{"formula": "orthorhombic UPdGe", "sg": "Pnma", "xc": "r2SCAN", "net moment [μB/formula unit]": 0.00}